DFT results

Within HSE06, Y2TiMoO8 (I-4) is found to have a high-frequency dielectric constant of 4.33, an index of refraction (n) of 2.08, a linear birefringence of 0.063, a reflectance in the transparent region below the gap of 0.123 and an optical polarizability of 18.3 Å³ per formula unit.
Within HSE06, HfMoN (P4/nmm, No. 129) is found to have a single-crystal elastic constant C33 of 496.3 GPa, a single-crystal elastic constant C44 of 137.4 GPa, a VRH Poisson's ratio of 0.245, a longitudinal sound velocity v_l (polycrystalline) of 6.402 km/s, an isotropic aggregate V_S of 3.721 km/s and a Θ_D (elastic) of 522.2 K.
Ba6RhAu2 (Pnnm, No. 58) was studied in r2SCAN, where its average Bader volume of Ba equals 45.3 Å³, its average Bader volume of Rh equals 44.3 Å³ and its average Bader volume of Au equals 52.6 Å³.
Within r2SCAN, Y2ScAlC (P4/mmm, No. 123) is found to have an average Bader volume of Y of 16.8 Å³, an average Bader volume of Sc of 13.1 Å³, an average Bader volume of Al of 42.3 Å³ and an average Bader volume of C of 19.1 Å³.
Ti6AlBi2 (P-62m, No. 189) was studied in r2SCAN, where its unsigned quadrupole coupling constant (QCC) of Bi equals 105 MHz and its highest Bi NQR frequency equals 17.4 MHz.
Within PET-OMat-S (machine-learned potential), InAl3AsSb3 (Cm, No. 8) (at a pressure of 1 GPa) is found to have a lowest Γ-point phonon frequency excluding acoustic modes (imaginary reported as negative) of 33.47 cm⁻¹.
The neutral O vacancy in Zr3O (R-3c, No. 167) (under oxygen-rich conditions) was studied in r2SCAN, where its formation energy E_f equals 6.11 eV.
Within DD-RSH-CAM, C5H5Cl3Ti (P21/m, No. 11) is found to have a calculated min. direct gap of 5.670 eV.
As measured, unstrained InSb (F-43m) has a density of 5.77 g/cm³ (300 K). zinc-blende indium antimonide (uniaxial strain ∥ [110]: +2%) was studied in r2SCAN, where its density equals 5.526 g/cm3, its nearest-neighbor distance averaged over all atoms equals 2.841 angstrom, its minimum first-shell distance around In equals 2.841 angstrom, its largest In–ligand distance in the first coordination shell equals 2.855 angstrom and its ⟨ε_⊥⟩ equals -0.527 %.
the NiO(100) [Fm-3m]/Ba2ZnO3(001) [C2/c] interface was studied in r2SCAN+rVV10 with HSE06 band edges, where its hole barrier from the film into the substrate equals 0.39 eV and its electron barrier from the substrate into the film equals 0.55 eV.
spinel Y2MgS4 (Fd-3m) was studied in r2SCAN shifted to the HSE06 gap, where its direct optical absorption onset E_onset at 10 μm⁻¹ equals 3.89 eV, its α at 589 nm (direct transitions only) equals 0.00 per μm and its ideal solar cell efficiency for a 0.5 μm thick absorber with direct absorption only equals 1.3 %.
A substitutional Se atom in fibrous red phosphorus (2i position, fractional coordinates 0.29, 0.37, 0.33) was studied in r2SCAN+rVV10 with HSE06 band edges, where its unpaired-spin count for q = +1 equals 0.00, its unpaired-spin count for q = 0 equals 1 and its unpaired-spin count for q = -1 equals 0.00.
Ni3Sb2S2 (I213, No. 199) was studied in r2SCAN, where its electron occupation of the 3d subshell per nickel atom equals 8.8, its occupied Ni 3d band centre relative to E_F equals -2.35 eV, its electron occupation of the 5s subshell per antimony atom equals 1.8, its occupied Sb 5s band centre relative to E_F equals -9.64 eV, its electron occupation of the 5p subshell per antimony atom equals 3.2 and its occupied Sb 5p band centre relative to E_F equals -3.82 eV.
Within r2SCAN, ordered NbW0.75Mo0.25 (Pmmm, No. 47) is found to have a reflectivity for light of wavelength 450 nm of 54 %, a reflectivity for light of wavelength 550 nm of 53 %, a reflectivity for light of wavelength 633 nm of 57 % and a reflectivity for light of wavelength 650 nm of 59 %.
Within HSE06, ZnSnO2 (P21/c, No. 14) is found to have a calculated band gap of 3.27 eV.
Within PBEsol+D3(BJ), cinnabar (mercury sulfide) (P3221, No. 154) (at a pressure of 1 GPa) is found to have a harmonic average of the effective mass of holes over crystal directions of 1.118 m_e.